Computed values

We ran DFT-r2SCAN on Al2Nb4MoW5 (Cm) and found that its B_0 is 224 GPa.
We ran DFT-r2SCAN on Ag2O4SiZn (Pc, No. 7) (-1.5% (001) biaxial strain) and found that its strain energy is 1.922 meV atom⁻¹ and its direction-averaged in-plane stress σ_ip (positive for tension) is -1.557 GPa.
We ran DFT-r2SCAN on SrZnOS (P63mc) (remark: signs depend on the cell's orientation) and found that its electro-optical coefficient r33 is 2.99 pm/V, its electro-optical coefficient r13 is 0.30 pm/V and its electro-optical coefficient r51 is 0.14 pm/V.
We ran PET-OMAD-S (machine-learned potential) on Cu3Sn (P63/mmc, No. 194) (+1% (0001) biaxial strain) (remark: without LO-TO splitting) and found that its highest-frequency Γ mode without LO–TO splitting is 217 1/cm.
When As2Rh3 (P-4m2, No. 115) is calculated with DFT-r2SCAN, the mean imaginary part of the interband dielectric function from 800 to 2500 nm is 26.
When O vacancy in amorphous LaAlO3 is calculated with DFT-HSE06 (remark: this method missed its lab check; a learned potential made the glass; only 3 of 6 sites gave a value), the standard deviation of the site distribution of vertical levels for the -2 to -1 transition, referenced to the valence band top is 0.61 eV.
We ran r2SCAN+U on Cs2Mo3O10 (C2/c) and found that its elastic shear modulus is 8 GPa and its elastic modulus is 22 GPa.
When glassy Zn24.7Sn8.2Ga5.2In5.2O56.7 is calculated with r2SCAN with HSE06's shift (remark: a learned potential made the glass), the refractive index (633 nm) is 2.058.
When FO2Sb (Cc, No. 9) is calculated with DFT-r2SCAN, the Kurtz–Perry effective second-harmonic generation coefficient d_KP is 6.23 pm/V, the d_max for E(2ω) ∥ E(ω) is 11.6 pm/V and the Miller coefficient is 0.357 pm/V.
We ran DFT-r2SCAN on Nb12Sn3Zn (Pmmm, No. 47) and found that its hyperbolic window width is 0.00 eV and its mean imaginary part of the interband dielectric function from 800 to 2500 nm is 48.
When C26H26F6N8O6Si (P-1, No. 2) is calculated with r2SCAN+rVV10, the electron occupation of the 2p subshell per nitrogen atom is 3.1, the centroid of the occupied N 2p PDOS (E_VBM = 0) is -6.47 eV, the electron occupation of the 1s subshell per hydrogen atom is 0.6, the centroid of the occupied H 1s PDOS (E_VBM = 0) is -6.57 eV, the electron occupation of the 2p subshell per fluorine atom is 5.7 and the centroid of the occupied F 2p PDOS (E_VBM = 0) is -4.80 eV.
When Ba9Sc2Si6O24 (R-3) is calculated with DFT-r2SCAN, the electric field gradient V_zz at Sc is -0.24 ×10²¹ V/m², the (V_xx − V_yy)/V_zz at the Sc site is 0.00, the magnitude of C_Q(Sc) is 1.30 MHz, the highest pure quadrupole resonance frequency of scandium is 0.278 MHz, the electric field gradient V_zz at Si is -3.19 ×10²¹ V/m² and the (V_xx − V_yy)/V_zz at the Si site is 0.45.
When a rhombohedral KYS2 (10-14)/tetragonal BaTiO3 (210) junction is calculated with r2SCAN+rVV10, the interfacial work of separation is 1.40 J/m2, the shortest interatomic distance across the interface is 2.26 angstrom and the interface dipole Δ is -0.0361 eV.
When berlinite (AlPO4) (P3121) is calculated with DFT-r2SCAN, the conduction-band Fröhlich electron–phonon coupling constant is 1.93, the binding energy of the electron polaron is 176 meV, the conduction-band polaron mass is 0.74 mₑ and the effective LO phonon energy ħω_LO is 89 meV.
We ran DFT-r2SCAN on C3Cr2N6 (R-3c, No. 167) and found that its average second-order on-site IFC of Cr atoms is 300 N/m, its average second-order on-site IFC of C atoms is 883 N/m and its average second-order on-site IFC of N atoms is 536 N/m.
Experimentally, F6K3Mo (Fm-3m) has a density of 3.23 g/cm³ ((NH4)3FeF6 type). When F6K3Mo (Fm-3m, No. 225) is calculated with r2SCAN+U, the ΔE_hull is 42 meV atom⁻¹ and the volumetric mass density is 2.96 g/cm^3.
When AmO12Re3 (P63/m, No. 176) is calculated with DFT-r2SCAN, the electric field gradient V_zz at Re is -3.78 ×10²¹ V/m², the (V_xx − V_yy)/V_zz at the Re site is 0.25, the magnitude of C_Q(Re) is 177 MHz and the highest pure quadrupole resonance frequency of rhenium is 52.6 MHz.
We ran DFT-r2SCAN on AcIMgO6 (P312, No. 149) and found that its average electron effective mass is 0.60 mₑ.
We ran r2SCAN shifted to the HSE06 gap on CsO8P2Pa (P-3, No. 147) and found that its zero-frequency electronic refractive index is 1.64, its ion-clamped dielectric constant is 2.67, its refractive index at a wavelength of 589 nm is 1.66, its optical birefringence (λ → ∞) is 0.018, its double refraction for 589 nm light is 0.018 and its Abbe number V_d is 38.
We ran DFT-HSE06 on C3H9Al3NO14P3 (Cc, No. 9) and found that its theoretical energy gap is 6.6 eV.
We ran r2SCAN+U on CaNi2O4 (Pbcm, No. 57) and found that its average nickel spin moment with its induced spin polarisation included is 1 μB.
We ran DFT-HSE06 on MgSi2W2 (P4/mbm, No. 127) and found that its lowest ω_opt(Γ) (< 0 if imaginary) is 117.8 1/cm.
When Mg6MnO8 (Fm-3m, No. 225) (-0.5% uniaxial deformation along [001]) is calculated with DFT-r2SCAN, the total magnetic moment per atom is 0.2 μ_B/atom.
When Be on B's site in Sr2Ca(BO3)2 (R-3m) is calculated with DFT-HSE06 (remark: further charges may be stable; The perfect crystal gains by a distortion that a defect or a carrier set off in another calculation, so it is probably unstable at 0 K, and these numbers are for the undistorted form), the (+/0) donor level above the valence band is 0.47 eV, the donor ionization energy (+/0) is 4.75 eV, the acceptor ionization energy (0/-) is 0.69 eV and the (0/-) acceptor level below the conduction band is 4.53 eV.